Simulation summary

MnAgO₂ (Cmcm, #63) by r²SCAN+U -> average Bader volume of Ag 18.6 Å³, average Bader volume of Mn 8.1 Å³, average Bader volume of O 11.9 Å³
Nb₃TaCa₃N₈ (R-3m, #166) by r²SCAN -> average Bader volume of Ca 11.6 Å³, average Bader volume of Ta 9.7 Å³, average Bader volume of Nb 10.5 Å³, average Bader volume of N 14.3 Å³
YBa₂F₇ (C2/c, #15) by r²SCAN -> average Bader volume of Ba 22.8 Å³, average Bader volume of Y 11.6 Å³, average Bader volume of F 13.4 Å³
FePtAl (Cmcm) by r²SCAN -> average Bader volume of Fe 12.3 Å³, average Bader volume of Pt 23.0 Å³, average Bader volume of Al 5.7 Å³
InMgSb (Pnma, #62) by r²SCAN+rVV10 -> average Bader volume of Mg 7.8 Å³, average Bader volume of In 28.7 Å³, average Bader volume of Sb 46.8 Å³
Rh₄NdB₄ (P4₂/nmc, #137) by r²SCAN -> average Bader volume of Nd 16.3 Å³, average Bader volume of Rh 14.8 Å³, average Bader volume of B 7.9 Å³
CrPSe4 (P-1) by r²SCAN+rVV10 -> average Bader volume of Cr 11.4 Å³, average Bader volume of P 14.8 Å³, average Bader volume of Se 31.0 Å³
InIrSe3 (R-3) by r²SCAN -> average Bader volume of In 19.1 Å³, average Bader volume of Ir 17.9 Å³, average Bader volume of Se 25.0 Å³
CdNi₄Lu (F-43m, #216) by r²SCAN -> average Bader volume of Lu 13.2 Å³, average Bader volume of Ni 13.1 Å³, average Bader volume of Cd 16.6 Å³
WIrTe₄ (Cm, #8) by r²SCAN+rVV10 -> average Bader volume of Ir 19.1 Å³, average Bader volume of W 16.2 Å³, average Bader volume of Te 30.9 Å³
FeNb (R-3m, #166) by r²SCAN -> average Bader volume of Nb 15.9 Å³, average Bader volume of Fe 13.6 Å³
SnAuNa₄ (Fmmm, #69) by r²SCAN -> average Bader volume of Na 11.3 Å³, average Bader volume of Au 40.5 Å³, average Bader volume of Sn 66.4 Å³